DFT results

[DFT (r2SCAN)] rhombohedral CaLa₂ZrO₆ in R3: c_V(298 K) = 0.408 kJ/(kg K)
[r2SCAN+rVV10] monoclinic Ba₂Ag₂ThSe₅ in C2/m: c_V(298 K) = 0.217 kJ/(kg K)
[r2SCAN+U] rhombohedral NiPdF₆ in R3̄: c_V(298 K) = 0.577 kJ/(kg K)
[r2SCAN+rVV10] tetragonal BaHI in P4/nmm: c_V(298 K) = 0.221 kJ/(kg K)